Calculated properties

1. SrMgSe2 in R-3m, rhombohedral: DFT-LDA unit-cell volume (hexagonal axes, Z = 3) 287.8 Å³
2. B1 strontium oxide: GGA-PBEsol unit cell volume 135.3 Å³, number of atoms in the cell 8, volume per atom 16.92 Å³
3. ordered Hg0.2Zn0.8Te in R3m, rhombohedral: DFT-LDA cell volume (hexagonal axes, 30 atoms) 857.9 Å³, volume per atom 28.60 Å³
4. PdNi3 in C2/m, monoclinic: r²SCAN volume of the conventional unit cell (8 atoms) 94.93 Å³
5. Sc6RhTe2 in P-62m, hexagonal: GGA-PBE unit cell volume 199.7 Å³, number of atoms in the cell 9
6. ordered Mg0.5Hg0.25Cd0.25 in Pmm2, orthorhombic: r²SCAN volume of the conventional unit cell (4 atoms) 82.60 Å³, volume per atom 20.65 Å³
7. AuZn2Al in I-4m2, tetragonal: GGA-PBEsol unit cell volume 121.1 Å³, number of atoms in the cell 8
8. ordered Mo0.5W0.5N in Pmm2, orthorhombic: DFT-LDA cell volume (4 atoms) 39.33 Å³
9. Pd5Zn in Cmmm, orthorhombic: MS-PBEl conventional cell volume (12 atoms) 173.6 Å³, volume per atom 14.47 Å³
10. cubic sodium tungstate: WC conventional cell volume 767.5 Å³, number of formula units Z 8
11. LaPt3B in P4mm: r²SCAN volume of the conventional unit cell 83.85 Å³, number of atoms in the cell 5, volume per atom 16.77 Å³
12. NiAs-type manganese selenide: GGA-PBEsol volume of the unit cell (Z = 2) 70.58 Å³, volume per atom 17.65 Å³
13. Hf2Te in I4/mmm: TM unit cell volume 126.9 Å³, number of atoms in the cell 6
14. Rb3Tm3ThTe8 in R-3m, rhombohedral: r²SCAN+rVV10 conventional cell volume (hexagonal axes) 1725 Å³, number of formula units Z 3
15. WRu2Co in P-6m2, hexagonal: GGA-PBE unit-cell volume (Z = 1) 55.31 Å³
16. BiAuMo2O8 in C2/m, monoclinic: r²SCAN+rVV10 conventional cell volume (48 atoms) 635.5 Å³, volume per atom 13.24 Å³
17. W12ZnC11 in P-6m2, hexagonal: r²SCAN cell volume 260.2 Å³, number of formula units Z 1
18. LaAgMo2O8 (silver lanthanum molybdate) in I-4, tetragonal: B3LYP unit cell volume 352.3 Å³, number of formula units Z 2
19. CaLu2ZrO6 in R3: GGA-PBEsol volume of the unit cell (hexagonal axes) 403.9 Å³, number of atoms in the cell 30
20. cubic perovskite SrCoO3 in Pm-3m: GGA-PBEsol volume of the conventional unit cell (Z = 1) 53.78 Å³
21. Ba2MgMoO6 in Fm-3m, cubic: r²SCAN unit cell volume 531.2 Å³, number of atoms in the cell 40
22. PdCu2Be3 in P-3m1, trigonal: r²SCAN unit cell volume 61.08 Å³, number of atoms in the cell 6, volume per atom 10.18 Å³
23. Pt2B in Pnnm, orthorhombic: r²SCAN+SOC volume of the unit cell (6 atoms) 78.38 Å³, volume per atom 13.06 Å³
24. NdTaS3 in Pma2, orthorhombic: GGA-PBE unit-cell volume (Z = 4) 416.6 Å³, volume per atom 20.83 Å³
25. KNa2P in Pmmn, orthorhombic: LAK conventional cell volume (8 atoms) 218.7 Å³, volume per atom 27.34 Å³
26. Ti5WFe4 in P4/mmm, tetragonal: r²SCAN cell volume 133.7 Å³, number of atoms in the cell 10
27. HfRuTiN3 in P3m1, trigonal: MACE-MPA-0 (machine-learned potential) conventional cell volume 62.58 Å³, number of atoms in the cell 6, volume per atom 10.43 Å³
28. Mn2SbO6 in P4_2/mnm, tetragonal: r²SCAN+U cell volume V (18 atoms) 188.8 Å³
29. Hf3W3Al2C4 in P3m1, trigonal: optB86b-vdW cell volume 160.9 Å³, number of formula units Z 1
30. Ag2CuAsO4 in P1: HSE volume of the conventional unit cell (8 atoms) 113.5 Å³
31. Ta2NbAl9 in Fmmm: r²SCAN-L unit cell volume 748.0 Å³, number of atoms in the cell 48
32. ZnBeSe2 in P-4m2, tetragonal: r²SCAN+rVV10 unit-cell volume (4 atoms) 78.64 Å³, volume per atom 19.66 Å³